First-principles data

* Hf1 N2 W1 (P-3m1, trigonal): PET-OMAD-S (machine-learned potential) unit cell volume 42.97 Å³, number of atoms in the cell 4, volume per atom 10.74 Å³
* ZrSeH2 (R3m): hybrid DFT (HSE06) unit cell volume (hexagonal axes) 146.1 Å³, number of atoms in the cell 12
* Cr1 Hf2 N4 Ti1 (P2/m, monoclinic): DFT (r2SCAN) unit cell volume 83.42 Å³, number of formula units Z 1
* pyrochlore lutetium titanate: DFT (r2SCAN) unit cell volume (Z = 8) 999.8 Å³
* indium(I) selenide (P6<sub>3</sub>/mmc, hexagonal): r²SCAN+SOC unit cell volume 167.6 Å³, number of atoms in the cell 6
* lithium iodide (P-3m1, trigonal): vdW-DF2 unit cell volume 138.3 Å³, number of atoms in the cell 4
* Ge2 O6 Zr1 (P-31m, trigonal): rigid-ion Morse (force field) unit cell volume 94.02 Å³, number of atoms in the cell 9, volume per atom 10.45 Å³
* Fe1 K1 Se5 Zr2 (P2<sub>1</sub>/m, monoclinic): DFT (r2SCAN) unit cell volume 481.7 Å³, number of atoms in the cell 18
* N3 Sc1 Ti3 (Cm, monoclinic): DFT (r2SCAN) unit cell volume (14 atoms) 159.6 Å³, volume per atom 11.40 Å³
* B2 Ga1 O6 Tl1 (P312, trigonal): DFT (r2SCAN) unit cell volume (Z = 1) 101.2 Å³, volume per atom 10.12 Å³
* Au3 Hf1 (I4/mmm, tetragonal): DFT (r2SCAN) unit cell volume (8 atoms) 144.3 Å³, volume per atom 18.04 Å³
* beta-brass (CuZn) (Pm-3m): DFT (PBE) unit cell volume (Z = 1) 26.15 Å³, volume per atom 13.07 Å³